r2SCAN+rVV10 predicts that a bilayer with TiNBr on top of Bi₂Te₂Se (remark: unreliable, as it has next to no gap) has a binding energy of 11.56 meV/Å² and a spacing of 3.583 Å.
DFT (r2SCAN) predicts that Ta2V3Ir in P63/mmc has an elastic constant (C11) of 367 GPa, an elastic constant (C12) of 174 GPa, an elastic constant (C13) of 174 GPa, an elastic constant (C33) of 431 GPa and an elastic constant (C44) of 104 GPa.
LAK predicts that Nb₂Au₄Cd₃ in P3̄m1, #164 has a calculated band gap of 0.0 eV.
DFT (r2SCAN) predicts that YAg₂Ga₂ in P4/nmm, #129 has a nearest neighbours (Ag–Ga) of 2.48 Å and a nearest neighbours (Y–Ga) of 3.21 Å.
r2SCAN+U predicts that Ba₂Co₉O₁₄ in R3̄, #148 has an energy of formation of -1.6 eV/atom.
DFT (r2SCAN) predicts that Zr₃ZnAl₃Ge₂ in P6̄2m, #189 has a wavelength (dip in reflectance) of 680 nm and a reflectance (dip in reflectance) of 50 %.
MACE-MPA-0 (machine-learned potential) predicts that CuPTe₃ in P4₂/mnm, #136 (-1.5% equibiaxial strain in (001)) has a volume of 29 Å³/atom.
DFT (r2SCAN) predicts that NiRh₄Zn₅ in P4/mmm, #123 has a resistivity at 300 K (a) of 5.0 μΩ cm and a resistivity at 300 K (c) of 8.5 μΩ cm.
DFT (r2SCAN) predicts that DyNiP in P6₃/mmc, #194 has a mean on site force constant (Dy) of 113 N/m, a mean on site force constant (Ni) of 132 N/m and a mean on site force constant (P) of 169 N/m.
r2SCAN+rVV10 gives ZrTe₃ in P2₁/m, #11 a reflectance (450 nm) of 36 %, a reflectance (550 nm) of 36 %, a reflectance (633 nm) of 40 % and a reflectance (650 nm) of 41 %.
PET-OMat-S (machine-learned potential) predicts that HfZrLiZn in P4mm, #99 has an elastic constant C44 of 54.56 GPa, a Poisson's ratio (Hill average) of 0.348, a longitudinal speed of sound in a polycrystal of 3.825 km/s, a transverse speed of sound in a polycrystal of 1.847 km/s and an elastic Debye temperature of 234.4 K.
r2SCAN+rVV10 gives the (102̄) facet of SeO₂ in P2₁, #4 a surface energy of 0.3 J/m2.
DFT (r2SCAN) predicts that Zr₂PdAl₃ in R3̄m, #166 has a states at the Fermi level of 0.51 per eV per atom.
DFT (r2SCAN) gives MnNi₂Rh in I4̄m2, #119 a largest spin moment within a sphere of 3.56 μB.
DFT (r2SCAN) predicts that Rh4Sn3Te in Pm has an elastic constant (C44) of 59.4 GPa, an elastic constant (C55) of 87.3 GPa, an elastic constant (C66) of 92.8 GPa, an elastic constant (C15) of 2.8 GPa, an elastic constant (C25) of -1.6 GPa and an elastic constant (C35) of -1.9 GPa.
DFT-PBEsol gives V₂GeO₆ in C2/m, #12 (ferromagnetic order) a spin polarisation near the Fermi level of 91.39 % and a largest spin moment on one atom of 0.778 μB.